monoclinic Na2Sr3CeO6 (#12) was studied in r²SCAN, where its Ce 5d orbital occupancy per atom equals 1.5, its DOS-weighted average of E − E_VBM over occupied Ce 5d states equals -1.64 eV, its Ce 4f orbital occupancy per atom equals 0.9, its DOS-weighted average of E − E_VBM over occupied Ce 4f states equals -0.55 eV, its O 2p orbital occupancy per atom equals 5.1 and its DOS-weighted average of E − E_VBM over occupied O 2p states equals -0.89 eV.